With hybrid DFT (HSE06), we obtain for the H–F complex (Hᵢ–F_O) in α-Al₂O₃ a (+2/0) CTL above the VBM of 4.93 eV, a (+2/0) CTL below the CBM of 3.18 eV, a (0/-2) CTL above the VBM of 7.73 eV and a (0/-2) CTL below the CBM of 0.38 eV.
With DFT (r2SCAN), we obtain for rhombohedral SrCa₃Al₈ (R3m, No. 160) a rigidity modulus of 44.6 GPa, a Young's modulus (Y) of 107 GPa, a Poisson's coefficient ν of 0.19, a D_calc of 2.69 g cm⁻³, a bulk modulus −V(∂P/∂V) of 58.1 GPa and a universal anisotropy of 0.00.
With DFT (PBEsol), we obtain for an Ag-for-Ca substitution in orthorhombic CaPbHf₂O₆ (Imm2, No. 44) (on 1 of 4 sublattice sites) (remark: doubtful) a M_tot per cell of 0.000 μ_B and a maximum spin magnetic moment on a single atom of 0.000 μ_B.
With DFT (r2SCAN), we obtain for the 121Sb Mössbauer spectrum of Y5Pt2Sb (I4/mcm) an isomer shift (IS) at the Sb site relative to InSb of 1.73 mm/s, a Sb quadrupole interaction eQV_zz of -0.21 mm/s, an electric field gradient V_zz at Sb of 0.47 ×10²¹ V/m² and a Sb quadrupolar asymmetry parameter η_Q of 0.00.
With DFT (r2SCAN), we obtain for orthorhombic Nb₂MnIr₅ (Amm2, No. 38) a calculated energy gap including spin-orbit interaction of 0.00 eV.
With DFT (r2SCAN), we obtain for tetragonal Ti₃Mn₂Pd (P4/mmm, No. 123) a Ti 3d contribution to N(E_F) in states per eV per Ti atom of 0.22, a Mn 3d contribution to N(E_F) in states per eV per Mn atom of 0.17 and a Pd 4d contribution to N(E_F) in states per eV per Pd atom of 0.092.
With DFT (r2SCAN), we obtain for a monoclinic Sc₂Si₉B₃₆C(110) slab (Cm, No. 8) (top layer SiB₂, then 2 B and, on the other side, top layer B, then Sc) a mean specific surface energy of 2.38 J m⁻² and an average of the principal surface stresses (mean of both faces, tension positive) of 1.6 N/m.
With DFT (r2SCAN), we obtain for orthorhombic GaAl₁₄Si (Amm2, No. 38) an elastic constant C11 of 142 GPa, an elastic constant C12 of 58.1 GPa, an elastic constant C13 of 63.0 GPa, an elastic constant C22 of 139 GPa, an elastic constant C23 of 69.9 GPa and an elastic constant C33 of 137 GPa.
With r²SCAN+rVV10, we obtain for tetragonal PtNiGe (P4/nmm, No. 129) an E_f of -0.4 eV/atom.
With DFT (r2SCAN), we obtain for rhombohedral SnP₂Se₃S₃ (R3, No. 146) an ordinary index of refraction n_o (E ⊥ c) of 2.915 and a refractive index n_c (E ∥ c) of 2.286.
With r²SCAN+rVV10, we obtain for the Ti(0001)–MoSi₂N₄ monolayer interface an unrelaxed work of separation W_sep of 1.317 J m⁻², a height of the monolayer above the substrate surface of 2.24 angstrom, a WF of the contact of 4.680 eV and a change in E_vac after adding the 2D layer of -0.990 eV.
Calculations on rhombohedral Ra₄BiP₃H₄ (R3m, No. 160) with DFT (r2SCAN) (remark: doubtful) yield a static dielectric constant ε_0 of 16.